When a (010)-oriented ZnMgLa2Se5 surface in Cmc2_1 (outermost layer Se, subsurface Mg, from the bulk band edges) is calculated with r2SCAN, the surface electron affinity is 4.18 eV.
When P-3m1 PtTe2(0001) on Pnma SrGd2O4(001) is calculated with r2SCAN+rVV10, the shortest distance across is 2.91 Å and the interface dipole is 0.38 eV.
When CoEr2BaO5 in Pnma is calculated with r2SCAN+U, the mean Bader basin volume (Ba) is 22.4 Å³, the mean Bader basin volume (Er) is 12.2 Å³, the mean Bader basin volume (Co) is 9.6 Å³ and the mean Bader basin volume (O) is 12.9 Å³.
We ran r2SCAN on ScNiS2 in P3m1 and found that its magnetisation is 0.14 T and its spin polarisation at Fermi level is -58 %.
We ran r2SCAN+rVV10 with HSE06 band edges on R-3m MgAl2Se4(0001) on Cmcm Ta3N5(001) and found that its valence offset (film less substrate) is -0.739 eV and its conduction offset (film less substrate) is -1.02 eV.
When HgGe2Br4 in Cm is calculated with r2SCAN+rVV10, the nearest neighbours (Ge–Br) is 2.44 Å and the nearest neighbours (Hg–Ge) is 2.77 Å.
We ran MACE-MPA-0 (machine-learned potential) on ZnAg2SiTe4 in I-42m and found that its lowest optical phonon at the zone centre (negative if imaginary) is 37.57 cm⁻¹.
We ran r2SCAN on PtRhTi in P6_3/mmc (remark: metallic, and in good metals electrons carry most of the heat) and found that its electronic thermal conductivity by Wiedemann Franz at 300 K is 16 W/(m K), its bulk over shear modulus is 3.91, its longitudinal sound speed is 4.92 km/s, its transverse sound speed is 2.15 km/s, its mean sound speed is 2.43 km/s, its Debye temperature is 295 K and its minimum lattice thermal conductivity is 0.85 W/(m K).
When Nb2AsS10 in P2_12_12 is calculated with r2SCAN+D4, the density is 2.87 g/cm³ and the energy above competing phases is 28 meV/atom.
We ran r2SCAN on amorphous Fe39Co31B20Al10 (remark: a learned potential made the glass; this method failed its lab check) and found that its vibrational thermal conductivity at 300 K is 0.87 W/(m K).
We ran HSE06 + spin-orbit coupling on negative charge carriers (e⁻) in K2TeS3 (potassium thiotellurite) in P2_1/c and found that its Seebeck coefficient at 600 K (doping 1e+18 per cm³) is -664 μV/K, its Seebeck coefficient at 600 K (doping 1e+19 per cm³) is -465 μV/K, its Seebeck coefficient at 600 K (doping 1e+20 per cm³) is -265 μV/K and its Seebeck coefficient at 600 K (doping 1e+21 per cm³) is -52 μV/K.
We ran WC on a neutral Al-site vacancy (VAl) in NbAlMg4O8 in F-43m (56-atom cell) and found that its net spin moment of the cell is 3 μB and its largest spin moment on one atom is 0.607 μB.